Computed values

Task: estimate the r2SCAN+rVV10 result for Ga$_{2}$Br$_{2}$Cl in P$\bar{1}$.
Answer: unit-cell volume 277.5 Å³ and number of formula units Z 2